Computed values

crystal	space group	method	total spin moment per formula unit [μB]
BaGe2S5	Cm	HSEsol	0.00